First-principles data

Ba2In2O5 in C2/m by DFT-r2SCAN → cell volume V (Z = 2) 309.3 Å³
Zr2Cu3Ga in Fmmm by MACE-MPA-0 (machine-learned potential) → cell volume V 767.8 Å³, number of formula units Z 8
VRuNi in P-6m2 by DFT-PBEsol → cell volume V 36.73 Å³, number of atoms in the cell 3
Sc2MnRu2Sn in C2/m by DFT-HSE06 → cell volume V 202.3 Å³, number of formula units Z 2, volume per atom 16.86 Å³
MgNbRuGa in F-43m by DFT-r2SCAN → cell volume V (Z = 4) 245.1 Å³
CaSb2F12 in P-1 by PET-MAD-S 1.6+D3(BJ) (machine-learned potential) → cell volume V (Z = 1) 215.2 Å³
BaYFe4O7 in P1 by r2SCAN+U → cell volume V (13 atoms) 180.6 Å³
Cd6OTe5 in P3m1 by DFT-r2SCAN → cell volume V (Z = 1) 384.1 Å³
TiRuIrAl in F-43m by DFT-PBEsol → cell volume V (Z = 4) 220.0 Å³, volume per atom 13.75 Å³
LaCuPS in P4/nmm by MACE-MPA-0 (machine-learned potential) → cell volume V 155.7 Å³, number of formula units Z 2, volume per atom 19.46 Å³
Pd3Au2SnAs2 in Cm by DFT-PBEsol → cell volume V 278.8 Å³, number of atoms in the cell 16, volume per atom 17.42 Å³
SnPb2Si3C4Ge2 in P1 by DFT-PBEsol → cell volume V 205.2 Å³, number of formula units Z 1
CdMg7S6Se2 in P3m1 by SevenNet-l3i5 (machine-learned potential) → cell volume V (16 atoms) 390.9 Å³
InAlBSb3 in Cm by PET-MAD-S 1.6 (machine-learned potential) → cell volume V (Z = 2) 319.9 Å³
1T-TiS2 in P-3m1 by r2SCAN+rVV10 → cell volume V (Z = 1) 57.84 Å³, volume per atom 19.28 Å³
NaZn2InS4 in Cm by DFT-PBEsol → cell volume V 354.6 Å³, number of atoms in the cell 16
CsBi in P21/c by r2SCAN+rVV10 → cell volume V (32 atoms) 1543 Å³
ZrTa5CN5 in P3m1 by DFT (LDA) → cell volume V 126.7 Å³, number of formula units Z 1, volume per atom 10.56 Å³
ScAgZnAl in F-43m by DFT-r2SCAN → cell volume V (Z = 4) 270.4 Å³, volume per atom 16.90 Å³
ScFeCo2C in P4/mmm by MACE-MPA-0 (machine-learned potential) → cell volume V (5 atoms) 55.27 Å³
CsKCd2Sb2 in P-3m1 by r2SCAN+rVV10 → cell volume V 218.8 Å³, number of formula units Z 1, volume per atom 36.47 Å³
Ag3Cu2In in P-6m2 by r2SCAN+SOC → cell volume V (Z = 1) 98.32 Å³, volume per atom 16.39 Å³
Y2GeCl2 in R-3m by vdW-DF2 → cell volume V (hexagonal axes, Z = 3) 421.6 Å³
Pb2STe in Cm by PET-MAD-S 1.6 (machine-learned potential) → cell volume V (24 atoms) 742.3 Å³
LaTiAs in P4/nmm by optB88-vdW → cell volume V (6 atoms) 138.2 Å³
GeSnS4 in I-4 by MACE-MPA-0 (machine-learned potential) → cell volume V (12 atoms) 327.4 Å³
TiIrCu in Cmcm by DFT-HSE06 → cell volume V (12 atoms) 167.8 Å³
SnGe8Si in Cm by GFN1-xTB (tight binding) → cell volume V 494.4 Å³, number of atoms in the cell 20
InWO4 in C2/m by DFT-HSE06 → cell volume V 284.9 Å³, number of atoms in the cell 24
BaAgAuSnSe4 in C2 by DFT-PBEsol → cell volume V (16 atoms) 445.2 Å³, volume per atom 27.82 Å³
Hf2ZrCo in Cmc21 by DFT-r2SCAN → cell volume V 308.6 Å³, number of atoms in the cell 16, volume per atom 19.29 Å³
Sn3SiS4Te4 in P1 by r2SCAN+D3(BJ) → cell volume V 388.2 Å³, number of atoms in the cell 12